SrPdH4 in Immm
functional: HSEsol
unit cell volume: 143.4 Å³
number of atoms in the cell: 12
volume per atom: 11.95 Å³

orthorhombic zirconium(IV) oxide in Pnma
functional: r²SCAN
unit cell volume (Z = 8): 323.8 Å³

orthorhombic MgSc2PbO6 in Imm2
functional: r²SCAN
unit-cell volume: 245.0 Å³
number of formula units Z: 2

Ti2Rh2SbAs in Pm
functional: r²SCAN
unit cell volume: 428.6 Å³
number of formula units Z: 4

rutile ruthenia
functional: HSE06+D3
unit cell volume (6 atoms): 61.74 Å³
volume per atom: 10.29 Å³

tetragonal SrNi2Sb2 in P4/nmm
functional: PET-OMat-S (machine-learned potential)
unit cell volume: 209.5 Å³
number of formula units Z: 2
volume per atom: 20.95 Å³

Cu8Ge8O7N8S in Cm
functional: r²SCANh
unit cell volume: 861.4 Å³
number of formula units Z: 2

cubic Ta2NbRh in Fm-3m
functional: revTPSS
volume of the unit cell (16 atoms): 261.8 Å³

rhombohedral Ba2FeRuO6 in R-3m
functional: r²SCAN+U
unit cell volume (hexagonal axes): 817.8 Å³
number of formula units Z: 6
volume per atom: 13.63 Å³

monoclinic CdZn4Se3Te2 in Cm
functional: GGA-PBEsol
cell volume: 510.2 Å³
number of formula units Z: 2

hexagonal YZrO2N in P6_3cm
functional: r²SCAN
cell volume V: 418.2 Å³
number of atoms in the cell: 30

tetragonal NaLuO2 in P4/mmm
functional: r²SCAN
unit-cell volume (4 atoms): 48.24 Å³
volume per atom: 12.06 Å³

cubic MoAl in Pm-3m
functional: GGA-PBE
conventional cell volume: 30.54 Å³
number of atoms in the cell: 2

monoclinic Al2Ge3O9 in C2/c
functional: HSE
volume of the unit cell (Z = 4): 502.3 Å³
volume per atom: 8.970 Å³

trigonal Er2LuC2 in P3m1
functional: r²SCAN
conventional cell volume: 390.8 Å³
number of atoms in the cell: 20

orthorhombic SrPd2Al in Pmmn
functional: r²SCAN
unit-cell volume (Z = 2): 176.8 Å³

orthorhombic TaAuBe in Cmcm
functional: r²SCAN
unit cell volume: 169.2 Å³
number of atoms in the cell: 12

ThAl3 in P63/mmc
functional: r²SCAN
volume of the conventional unit cell: 169.5 Å³
number of atoms in the cell: 8

perovskite calcium titanium trioxide in Pnma
functional: rigid-ion Morse (force field)
cell volume (20 atoms): 224.7 Å³
volume per atom: 11.24 Å³

TiTaNiSi3 in Amm2
functional: GGA-PBEsol
unit-cell volume: 165.4 Å³
number of atoms in the cell: 12

NiCuIn2 in P-6m2
functional: PET-OMat-S (machine-learned potential)
unit cell volume (Z = 1): 69.44 Å³
volume per atom: 17.36 Å³

monoclinic CsAuF3 in C2/m
functional: r²SCAN
cell volume V (20 atoms): 417.4 Å³

rhombohedral Au2InSn in R3m
functional: PET-OMAD-S (machine-learned potential)
volume of the unit cell (hexagonal axes, 12 atoms): 269.7 Å³

SnPb3STe3 in P3m1
functional: SevenNet-l3i5 (machine-learned potential)
unit cell volume: 330.1 Å³
number of atoms in the cell: 8